Within r2SCAN+rVV10, RbLiSr2I6 (space group R3) is found to have a principal EFG component Vzz at the Rb site of 1.77 ×10²¹ V/m², an EFG asymmetry parameter η at the Rb site of 0.00, a Rb quadrupolar coupling constant CQ (absolute value) of 5.71 MHz, a maximum rubidium nuclear quadrupole resonance (NQR) frequency of 2.85 MHz and a principal EFG component Vzz at the Li site of 0.00 ×10²¹ V/m². TlIn3Br4 (space group Cmmm) was studied in r2SCAN+rVV10, where its principal EFG component Vzz at the Tl site equals -0.117 ×10²¹ V/m² and its EFG asymmetry parameter η at the Tl site equals 0.32. Within r2SCAN, Lu2Ge2O7 (space group C2/m) is found to have a principal EFG component Vzz at the Lu site of 17.0 ×10²¹ V/m², an EFG asymmetry parameter η at the Lu site of 0.86, a Lu quadrupolar coupling constant CQ (absolute value) of 1439 MHz, a maximum lutetium nuclear quadrupole resonance (NQR) frequency of 284 MHz, a principal EFG component Vzz at the Ge site of 5.92 ×10²¹ V/m² and an EFG asymmetry parameter η at the Ge site of 0.22. Within r2SCAN+rVV10, SrAu2Te2 (space group P-3m1) is found to have a principal EFG component Vzz at the Sr site of 0.39 ×10²¹ V/m², an EFG asymmetry parameter η at the Sr site of 0.00, a Sr quadrupolar coupling constant CQ (absolute value) of 2.85 MHz, a maximum strontium nuclear quadrupole resonance (NQR) frequency of 0.475 MHz, a principal EFG component Vzz at the Te site of -39.2 ×10²¹ V/m² and an EFG asymmetry parameter η at the Te site of 0.00. Within r2SCAN, YPtGa (space group Pnma) is found to have a principal EFG component Vzz at the Y site of 2.49 ×10²¹ V/m², an EFG asymmetry parameter η at the Y site of 0.37, a principal EFG component Vzz at the Ga site of 8.05 ×10²¹ V/m², an EFG asymmetry parameter η at the Ga site of 0.10, a Ga quadrupolar coupling constant CQ (absolute value) of 33.3 MHz and a maximum gallium nuclear quadrupole resonance (NQR) frequency of 16.7 MHz. Within r2SCAN, Hf3Ti3Al2 (space group Pmmm) is found to have a principal EFG component Vzz at the Al site of -0.30 ×10²¹ V/m², an EFG asymmetry parameter η at the Al site of 0.49, an Al quadrupolar coupling constant CQ (absolute value) of 1.07 MHz and a maximum aluminum nuclear quadrupole resonance (NQR) frequency of 0.307 MHz. Within r2SCAN, BaAcMnS4 (space group Cmcm) is found to have a principal EFG component Vzz at the Ba site of -1.79 ×10²¹ V/m², an EFG asymmetry parameter η at the Ba site of 0.04, a Ba quadrupolar coupling constant CQ (absolute value) of 10.2 MHz, a maximum barium nuclear quadrupole resonance (NQR) frequency of 5.10 MHz, a principal EFG component Vzz at the Mn site of 1.95 ×10²¹ V/m² and an EFG asymmetry parameter η at the Mn site of 0.04. Within r2SCAN+rVV10, Ba6AsSe2Br3 (space group C2/m) is found to have a principal EFG component Vzz at the As site of 2.07 ×10²¹ V/m², an EFG asymmetry parameter η at the As site of 0.06, an As quadrupolar coupling constant CQ (absolute value) of 15.6 MHz, a maximum arsenic nuclear quadrupole resonance (NQR) frequency of 7.78 MHz, a principal EFG component Vzz at the Se site of 2.20 ×10²¹ V/m² and an EFG asymmetry parameter η at the Se site of 0.01. Within r2SCAN, Sr3In2Ge2 (space group Immm) is found to have a principal EFG component Vzz at the In site of -2.59 ×10²¹ V/m², an EFG asymmetry parameter η at the In site of 0.79, an In quadrupolar coupling constant CQ (absolute value) of 48.3 MHz, a maximum indium nuclear quadrupole resonance (NQR) frequency of 7.63 MHz, a principal EFG component Vzz at the Ge site of -5.09 ×10²¹ V/m² and an EFG asymmetry parameter η at the Ge site of 0.11. YZn3Al (space group I4mm) was studied in r2SCAN, where its principal EFG component Vzz at the Y site equals 3.95 ×10²¹ V/m², its EFG asymmetry parameter η at the Y site equals 0.00, its principal EFG component Vzz at the Al site equals 0.33 ×10²¹ V/m², its EFG asymmetry parameter η at the Al site equals 0.00, its Al quadrupolar coupling constant CQ (absolute value) equals 1.18 MHz and its maximum aluminum nuclear quadrupole resonance (NQR) frequency equals 0.354 MHz. ScHf2Co9 (space group R-3m) was studied in r2SCAN, where its principal EFG component Vzz at the Sc site equals 2.90 ×10²¹ V/m², its EFG asymmetry parameter η at the Sc site equals 0.00, its Sc quadrupolar coupling constant CQ (absolute value) equals 15.5 MHz, its maximum scandium nuclear quadrupole resonance (NQR) frequency equals 3.31 MHz, its principal EFG component Vzz at the Hf site equals 7.31 ×10²¹ V/m² and its EFG asymmetry parameter η at the Hf site equals 0.00. Within r2SCAN, Na3Y3HfS8 (space group R-3m) is found to have a principal EFG component Vzz at the Hf site of 1.59 ×10²¹ V/m², an EFG asymmetry parameter η at the Hf site of 0.00, a Hf quadrupolar coupling constant CQ (absolute value) of 129 MHz and a maximum hafnium nuclear quadrupole resonance (NQR) frequency of 27.7 MHz. Within r2SCAN+U+rVV10, InCrF4 (space group C2/m) is found to have a principal EFG component Vzz at the In site of -5.21 ×10²¹ V/m², an EFG asymmetry parameter η at the In site of 0.90, an In quadrupolar coupling constant CQ (absolute value) of 97.2 MHz, a maximum indium nuclear quadrupole resonance (NQR) frequency of 15.1 MHz, a principal EFG component Vzz at the Cr site of -4.16 ×10²¹ V/m² and an EFG asymmetry parameter η at the Cr site of 0.61. Within r2SCAN, VFePt2 (space group P4/mmm) is found to have a principal EFG component Vzz at the V site of 1.95 ×10²¹ V/m², an EFG asymmetry parameter η at the V site of 0.00, a V quadrupolar coupling constant CQ (absolute value) of 2.45 MHz, a maximum vanadium nuclear quadrupole resonance (NQR) frequency of 0.525 MHz, a principal EFG component Vzz at the Fe site of 4.74 ×10²¹ V/m² and an EFG asymmetry parameter η at the Fe site of 0.00. ZrAu3Zn2 (space group P-3m1) was studied in r2SCAN, where its principal EFG component Vzz at the Zr site equals -1.49 ×10²¹ V/m², its EFG asymmetry parameter η at the Zr site equals 0.00, its Zr quadrupolar coupling constant CQ (absolute value) equals 6.34 MHz and its maximum zirconium nuclear quadrupole resonance (NQR) frequency equals 1.90 MHz. Ba2RhPd3Bi4 (space group P-4m2) was studied in r2SCAN+rVV10, where its principal EFG component Vzz at the Ba site equals 0.46 ×10²¹ V/m², its EFG asymmetry parameter η at the Ba site equals 0.46, its Ba quadrupolar coupling constant CQ (absolute value) equals 2.60 MHz, its maximum barium nuclear quadrupole resonance (NQR) frequency equals 1.35 MHz, its principal EFG component Vzz at the Rh site equals 1.73 ×10²¹ V/m² and its EFG asymmetry parameter η at the Rh site equals 0.00. Within r2SCAN+rVV10, Rb5AsS4Cl2 (space group Amm2) is found to have a principal EFG component Vzz at the As site of 1.64 ×10²¹ V/m², an EFG asymmetry parameter η at the As site of 0.20, an As quadrupolar coupling constant CQ (absolute value) of 12.4 MHz, a maximum arsenic nuclear quadrupole resonance (NQR) frequency of 6.22 MHz, a principal EFG component Vzz at the Cl site of -1.80 ×10²¹ V/m² and an EFG asymmetry parameter η at the Cl site of 0.31. Within r2SCAN, Cu2HgF8 (space group P4/mcc) is found to have a principal EFG component Vzz at the Cu site of -23.6 ×10²¹ V/m², an EFG asymmetry parameter η at the Cu site of 0.03, a Cu quadrupolar coupling constant CQ (absolute value) of 126 MHz, a maximum copper nuclear quadrupole resonance (NQR) frequency of 62.8 MHz, a principal EFG component Vzz at the F site of 20.4 ×10²¹ V/m² and an EFG asymmetry parameter η at the F site of 0.29. GdOF (space group R-3m) was studied in r2SCAN, where its principal EFG component Vzz at the Gd site equals 2.45 ×10²¹ V/m², its EFG asymmetry parameter η at the Gd site equals 0.00, its Gd quadrupolar coupling constant CQ (absolute value) equals 75.3 MHz, its maximum gadolinium nuclear quadrupole resonance (NQR) frequency equals 37.7 MHz, its principal EFG component Vzz at the O site equals -0.50 ×10²¹ V/m² and its EFG asymmetry parameter η at the O site equals 0.00. CaZnGa3 (space group I4mm) was studied in r2SCAN, where its principal EFG component Vzz at the Ca site equals 1.13 ×10²¹ V/m², its EFG asymmetry parameter η at the Ca site equals 0.00, its Ca quadrupolar coupling constant CQ (absolute value) equals 1.11 MHz, its maximum calcium nuclear quadrupole resonance (NQR) frequency equals 0.238 MHz, its principal EFG component Vzz at the Zn site equals -3.54 ×10²¹ V/m² and its EFG asymmetry parameter η at the Zn site equals 0.00. Sr8RhPt2 (space group C2/m) was studied in r2SCAN, where its principal EFG component Vzz at the Rh site equals -2.66 ×10²¹ V/m² and its EFG asymmetry parameter η at the Rh site equals 0.31. Within r2SCAN+rVV10, Cs2Hg2PtBr8 (space group C2/m) is found to have a principal EFG component Vzz at the Cs site of -5.58 ×10²¹ V/m², an EFG asymmetry parameter η at the Cs site of 0.70, a Cs quadrupolar coupling constant CQ (absolute value) of 0.463 MHz and a maximum cesium nuclear quadrupole resonance (NQR) frequency of 0.094 MHz. SrIr2Si2 (space group Fddd) was studied in r2SCAN, where its principal EFG component Vzz at the Sr site equals 4.18 ×10²¹ V/m², its EFG asymmetry parameter η at the Sr site equals 0.47, its Sr quadrupolar coupling constant CQ (absolute value) equals 30.8 MHz, its maximum strontium nuclear quadrupole resonance (NQR) frequency equals 5.05 MHz, its principal EFG component Vzz at the Si site equals 6.21 ×10²¹ V/m² and its EFG asymmetry parameter η at the Si site equals 0.61. Pd15Zn4Sb (space group P4/mmm) was studied in r2SCAN, where its principal EFG component Vzz at the Sb site equals 1.90 ×10²¹ V/m², its EFG asymmetry parameter η at the Sb site equals 0.00, its Sb quadrupolar coupling constant CQ (absolute value) equals 24.9 MHz and its maximum antimony nuclear quadrupole resonance (NQR) frequency equals 7.48 MHz.